Task: estimate the PET-OMAD-S (machine-learned potential) result for CsScTe2 (C2/c).
Answer: unit cell volume 693.8 Å³, number of formula units Z 4 and volume per atom 43.37 Å³

Task: estimate the PBEsol+U result for Hf2Ti2O (P4/mmm, #123).
Answer: conventional cell volume 81.15 Å³ and number of formula units Z 1

Q: What does r2SCAN+rVV10 give for LaMg2Sb2 (P-3m1, #164)?
A: The unit cell volume is 143.8 Å³, the number of atoms in the cell is 5 and the volume per atom is 28.77 Å³.

Q: What does r2SCAN+rVV10 give for CsCuCl2 (Pa-3, #205)?
A: The volume of the unit cell is 583.7 Å³, the number of atoms in the cell is 16 and the volume per atom is 36.48 Å³.

Q: What does PBE give for rocksalt AgCl (Fm-3m, #225)?
A: The volume of the unit cell (8 atoms) is 176.1 Å³.

Q: What does r2SCAN give for PbGe3SSe3 (Cm, #8) (remark: doubtful: it relaxed to a cell whose proportions differ from the given one's by over 8%)?
A: The volume of the unit cell is 394.1 Å³ and the number of formula units Z is 2.

Task: estimate the WC result for VRu2 (Immm, #71).
Answer: volume of the unit cell (6 atoms) 80.65 Å³

Q: What does r2SCAN+rVV10 give for Li3B13N13 (Pm)?
A: The unit cell volume is 259.5 Å³ and the number of formula units Z is 1.

Task: estimate the PET-OMat-S (machine-learned potential) result for cubic Sr2MgMoO6.
Answer: unit cell volume 508.0 Å³, number of atoms in the cell 40 and volume per atom 12.70 Å³

Task: estimate the PBE result for L10 AuAg (P4/mmm, #123).
Answer: unit-cell volume (2 atoms) 35.62 Å³

Task: estimate the r2SCAN result for AcScPuO6 (P-31c, #163).
Answer: unit cell volume (Z = 2) 281.7 Å³

Q: What does PET-OMat-S (machine-learned potential) give for Al5PAs2Sb2 (Imm2)?
A: The unit cell volume is 509.3 Å³, the number of formula units Z is 2 and the volume per atom is 25.47 Å³.

Q: What does PBEsol give for KBr (Pm-3m, #221)?
A: The unit cell volume (Z = 1) is 61.03 Å³ and the volume per atom is 30.51 Å³.

Q: What does r2SCAN give for Zr3Pd4As4 (I-42m)?
A: The cell volume is 446.1 Å³ and the number of formula units Z is 2.

Task: estimate the PBE+D3(BJ) result for SrHg2SnO5 (P3m1, #156).
Answer: unit cell volume (Z = 1) 127.3 Å³ and volume per atom 14.15 Å³

Q: What does vdW-DF3-opt1 give for AgBi3O6 (P2/m, #10)?
A: The volume of the unit cell (10 atoms) is 151.0 Å³ and the volume per atom is 15.10 Å³.